Task: estimate the OFR2 result for orthorhombic Al3SbAs2 (#63).
Answer: unit cell volume (Z = 4) 472.7 Å³

Task: estimate the PBE result for tetragonal SnNb2Hf (#131).
Answer: unit cell volume 158.6 Å³ and number of formula units Z 2

Task: estimate the r²SCAN result for Ni2Cu3Au3 (P2/m).
Answer: unit cell volume (Z = 1) 110.2 Å³ and volume per atom 13.77 Å³

Task: estimate the PBEsol result for tetragonal Al5CoLa (#123).
Answer: unit cell volume 127.1 Å³, number of formula units Z 1 and volume per atom 18.15 Å³

Task: estimate the r²SCAN+rVV10 result for hexagonal CrNiLa2O6 (#194).
Answer: unit cell volume (20 atoms) 242.8 Å³

Q: What does PBEsol give for tetragonal PtCaSi (#109)?
A: The unit cell volume is 244.9 Å³, the number of formula units Z is 4 and the volume per atom is 20.41 Å³.

Task: estimate the PET-MAD-S 1.6 (machine-learned potential) result for orthorhombic silver aluminum selenide (#31).
Answer: unit cell volume 199.5 Å³, number of atoms in the cell 8 and volume per atom 24.93 Å³

Q: What does PET-OMat-S (machine-learned potential) give for monoclinic GaMnTe2I (#10)?
A: The unit cell volume (5 atoms) is 157.9 Å³.

Q: What does r²SCAN give for sodalite-type tetracalcium trialuminate?
A: The unit cell volume (Z = 2) is 680.3 Å³.

Q: What does optPBE-vdW give for Ge3AsO4F3 (R3)?
A: The unit cell volume (hexagonal axes) is 570.7 Å³, the number of atoms in the cell is 33 and the volume per atom is 17.29 Å³.

Task: estimate the PBEsol result for MgLi2SiS4 (C2).
Answer: unit cell volume (16 atoms) 320.1 Å³ and volume per atom 20.00 Å³

Task: estimate the OFR2 result for monoclinic Al2SrBa2As4 (#12).
Answer: unit cell volume 495.0 Å³, number of atoms in the cell 18 and volume per atom 27.50 Å³

Task: estimate the r²SCAN result for orthorhombic RhMgSi2 (#63).
Answer: unit cell volume 241.6 Å³ and number of formula units Z 4

Q: What does PBE+D3 give for trigonal Zn5CdSe6 (#156)?
A: The unit cell volume (12 atoms) is 282.4 Å³.

Q: What does r²SCAN+rVV10 give for orthorhombic NbCu2KS4 (#40)?
A: The unit cell volume (Z = 4) is 729.0 Å³.

Task: estimate the PBE result for cubic perovskite lead zirconate.
Answer: unit cell volume (5 atoms) 73.42 Å³

Task: estimate the PBE result for CsCl-type CoAl.
Answer: unit cell volume (Z = 1) 23.32 Å³

Task: estimate the PBE result for monoclinic ordered Mg0.8Zn0.2S (#12).
Answer: unit cell volume (20 atoms) 352.0 Å³

Q: What does PET-OMAD-S (machine-learned potential) give for monoclinic Al2Ag2SSe3 (#5)?
A: The unit cell volume is 369.1 Å³, the number of formula units Z is 2 and the volume per atom is 23.07 Å³.

Task: estimate the SevenNet-0+D3(BJ) (machine-learned potential) result for monoclinic In6PSb5 (#5).
Answer: unit cell volume 799.9 Å³ and number of atoms in the cell 24

Task: estimate the r²SCAN result for monoclinic Au2CuCs3As2 (#12).
Answer: unit cell volume (Z = 2) 520.0 Å³

Task: estimate the SCAN+rVV10 result for Mg2SeTe (I-42d).
Answer: unit cell volume 470.0 Å³ and number of atoms in the cell 16

Q: What does r²SCAN give for cubic Zn2RhLi (#225)?
A: The unit cell volume is 211.5 Å³, the number of atoms in the cell is 16 and the volume per atom is 13.22 Å³.

Q: What does TM give for tetragonal YCaNO (#123)?
A: The unit cell volume (Z = 1) is 57.20 Å³.

Task: estimate the PBE+D3(BJ) result for trigonal ReMoS3Se (#156).
Answer: unit cell volume 212.0 Å³ and number of formula units Z 2

Q: What does r²SCAN give for tetragonal AuPdTa3 (#107)?
A: The unit cell volume is 171.1 Å³, the number of atoms in the cell is 10 and the volume per atom is 17.11 Å³.

Task: estimate the r²SCAN+rVV10 result for Zn2SnO4 (Pbam).
Answer: unit cell volume (14 atoms) 160.1 Å³ and volume per atom 11.44 Å³

Q: What does PBEsol give for orthorhombic NbV (#25)?
A: The unit cell volume is 122.4 Å³, the number of atoms in the cell is 8 and the volume per atom is 15.30 Å³.

Q: What does rVV10 give for monoclinic Al2B4N5P (#8)?
A: The unit cell volume (Z = 2) is 297.2 Å³.

Task: estimate the r²SCAN+rVV10 result for monoclinic PaLi2K2Se4 (#12).
Answer: unit cell volume (Z = 2) 471.4 Å³

Q: What does r²SCAN give for Co2RuSi2 (I4/mmm)?
A: The unit cell volume is 121.1 Å³, the number of formula units Z is 2 and the volume per atom is 12.11 Å³.

Task: estimate the PBE+U result for monoclinic Fe2PbLiF9 (#15).
Answer: unit cell volume (Z = 4) 717.1 Å³ and volume per atom 13.79 Å³